| crystal | space group | case | theory | remark | result |
|---|---|---|---|---|---|
| triclinic C8H6BrN | P-1, #2 | - | HSE06+BSE | - | binding energy Eb of the lowest-energy direct exciton 1.588 eV; first bright exciton energy EX 3.008 eV; n at 589 nm including e–h interaction 1.883 |
| monoclinic Sc2Se2O6ClF | Pm, #6 | - | HSE06+BSE | - | binding energy Eb of the lowest-energy direct exciton 1.419 eV; first bright exciton energy EX 4.292 eV; n at 589 nm including e–h interaction 1.985 |
| hexagonal KAs4N3O6 | P6/mmm, #191 | - | HSE06+BSE | - | binding energy Eb of the lowest-energy direct exciton 1.294 eV; reflectance at 589 nm 11.36 %; refractive index n (λ = 589 nm) 2.017 |
| wolframite-type scandium orthotantalate | P2/c, #13 | - | HSE06+BSE | - | binding energy Eb of the lowest-energy direct exciton 0.678 eV; first bright exciton energy EX 5.268 eV; n at 589 nm including e–h interaction 2.266 |
| MnZrF6 | R-3 | on the lattice of MnVF6 | HSE06+BSE | - | binding energy Eb of the lowest-energy direct exciton 1.656 eV; first bright exciton energy EX 3.898 eV; n at 589 nm including e–h interaction 1.600 |
| RbLi2YCl6 | R-3 | - | HSE06+BSE | - | binding energy Eb of the lowest-energy direct exciton 2.028 eV; first bright exciton energy EX 5.061 eV; n at 589 nm including e–h interaction 1.728 |
| rhombohedral Mg2ScTaO6 | R3, #146 | +1.5% (0001) biaxial strain | HSE06+BSE | - | binding energy Eb of the lowest-energy direct exciton 1.095 eV; first bright exciton energy EX 5.110 eV; n at 589 nm including e–h interaction 2.126 |
| hafnon (hafnium(IV) silicate) | - | +1.5% strain along [001], no Poisson relaxation | HSE06+BSE | - | binding energy Eb of the lowest-energy direct exciton 1.008 eV; first bright exciton energy EX 6.535 eV; n at 589 nm including e–h interaction 2.018 |
| tetragonal magnesium dicarbide | P4_2/mnm, #136 | - | evGW+BSE | - | binding energy Eb of the lowest-energy direct exciton 0.478 eV; n at 589 nm including e–h interaction 1.962 |
| MgAg2F8 | I422 | on the lattice of MgCu2F8 | HSE06+BSE | - | binding energy Eb of the lowest-energy direct exciton 2.652 eV |
| CaB4O7 | Cmcm | - | HSE06+BSE | - | binding energy Eb of the lowest-energy direct exciton 1.078 eV; first bright exciton energy EX 8.023 eV; n at 589 nm including e–h interaction 1.777 |
| rhombohedral Ca2LaTaO6 | R-3, #148 | - | HSE06+BSE | doubtful | binding energy Eb of the lowest-energy direct exciton 0.905 eV; first bright exciton energy EX 4.968 eV; n at 589 nm including e–h interaction 2.120 |
| monoclinic dilithium peroxide | C2/m, #12 | ε_[010] = -1.2%, uniaxial | HSE06+BSE | - | binding energy Eb of the lowest-energy direct exciton 2.795 eV; first bright exciton energy EX 4.232 eV |
| Bi2AlO4F | C2/m | - | HSE06+BSE | - | binding energy Eb of the lowest-energy direct exciton 0.488 eV; n at 589 nm including e–h interaction 2.273 |